| compound | symmetry | system | theory | remark | result | experiment |
|---|---|---|---|---|---|---|
| SrMnS2 | P21/c | - | r²SCAN | - | abs(C_Q) for Mn 17.0 MHz; maximum manganese nuclear quadrupole resonance (NQR) frequency 5.03 MHz | - |
| Bi2Ca3O | No. 63 | - | r²SCAN+rVV10 | - | mean net atomic charge of Ca from Bader analysis 1.42 e; mean net atomic charge of Bi from Bader analysis -1.38 e; mean net atomic charge of O from Bader analysis -1.51 e | - |
| C2H6AuO2PS2 | No. 2 | - | HSE06 | - | computed band gap 3.3 eV | - |
| K4MgNp3O12 | No. 229 | - | r²SCAN | - | modulus of the Np atomic spin moment with SO coupling 0.91 Bohr magnetons | - |
| CuSc6Sn2 | No. 189 | - | r²SCAN | - | DOS at E_F 0.63 per eV per atom | - |
| AgMgSe4Zn2 | No. 40 | - | HSE06 | - | computed band gap 0.0 eV | - |
| Pb3S2Se | P63/mmc | - | PBEsol | - | E_f -0.4 eV/atom | - |
| KO7Rb2U2 | No. 63 | - | r²SCAN+U | - | magnetic moment per atom 0.1 μB per atom | - |
| Co4MnPb2Ti | No. 129 | at the lattice parameters of TiMnCo4Sn2 | PBEsol | - | ⟨d_NN⟩ 2.571 Å; avg. 1NN shell distance (Pb site) 2.687 Å | - |
| a-Ta0.6Ge0.4O2.3 in contact with GaN | - | - | r²SCAN with hybrid band edges | a learned potential made the glass; this method failed a lab check: barrier for electrons | conduction-band offset ΔE_c (Ta0.6Ge0.4O2.3 relative to GaN) 1.535 eV | - |
| Ti2V | No. 63 | - | LDA | doubtful: it includes the strain energy of another functional's geometry | E_f 0.1 eV/atom | - |
| CdHg5S2Se4 | No. 1 | - | r²SCAN | - | a 7.461 Å; lattice constant b 7.465 Å; lattice parameter c 7.472 Å; calculated density 7.303 g cm⁻³; ⟨d_NN⟩ 2.603 Å | - |
| Ca2MoO6Ta | No. 12 | - | r²SCAN+U | - | second-order elastic constant C11 306 GPa; second-order elastic constant C12 86.5 GPa; second-order elastic constant C13 137 GPa; second-order elastic constant C22 281 GPa; second-order elastic constant C23 144 GPa; second-order elastic constant C33 285 GPa | - |
| O2Zn(210) | No. 205 | a half-occupied layer of O termination above a half-occupied layer of Zn, a half-occupied layer of O and O, from the bulk band edges | HSE06 | - | E_vac − E_CBM 2.2 eV | - |
| Ca5Pd2Sb(001) | No. 140 | - | RPBE | on the Sb side of (001), with the saddle 0.17 eV below the gas | DFT-RPBE H2S dissociation barrier starting from the gas-phase molecule 0.00 eV | - |
| Gd3O6Sc(111) | No. 206 | - | r²SCAN | - | VBM depth below vacuum 5.5 eV | - |
| Rb2TbYO4 | P-3m1 | Mg on Tb's site | r²SCAN with HSE06 band edges | - | number of unpaired spins in the +1 charge state (4f electrons not counted) 0.00; number of unpaired spins in the 0 charge state (4f electrons not counted) 1; number of unpaired spins in the -1 charge state (4f electrons not counted) 0.00 | - |
| 10H-CSi | No. 156 | - | r²SCAN | - | electron effective mass in the ab plane 0.35 m_e; effective mass of electrons along the crystallographic c axis 2.8 m_e | CSi (6H, P63mc): electron mass 0.42 m_e (in the basal plane, geometric mean of the M-Gamma and M-K masses), electron mass 2 m_e (along c, 298 K) |
| Ca2Cl3GeLaS4 | No. 36 | - | r²SCAN shifted to the HSE06 gap | - | static index of refraction (electronic only) 2.14; electronic contribution to the dielectric constant 4.60; RI at 589 nm 2.22; optical birefringence (λ → ∞) 0.042; birefringence (λ = 589 nm) 0.052; Abbe number 20 | - |
| MnTa2W(110) | No. 225 | thickness t = 11.1 Å | HISS | - | density of states within about 0.2 eV of the Fermi energy 0.458 states/eV per atom; degree of spin polarisation around E_F -22.27 %; maximum site-projected spin moment 4.029 Bohr magnetons | - |
| CrZn3 | No. 139 | - | r²SCAN | - | V_zz(Cr) 0.38 ×10²¹ V/m²; asymmetry parameter η of the Cr EFG tensor 0.00; abs(C_Q) for Cr 1.38 MHz; maximum chromium nuclear quadrupole resonance (NQR) frequency 0.690 MHz | - |
| C15H18FeLiN | P-1 | - | r²SCAN+rVV10 | - | effective mass of holes in the [111] direction 33 m_e | - |
| Co2Zn2SnGe | Amm2 | 1 + 1 superlattice | PBEsol+DMFT | - | computed band gap 0.0 eV | - |
| MgNiO3 | No. 62 | - | r²SCAN+U | - | effective electron mass in the b direction 0.85 m_e; effective mass of electrons along the crystallographic c axis 1.1 m_e; electron effective mass along the a axis 1.2 m_e | - |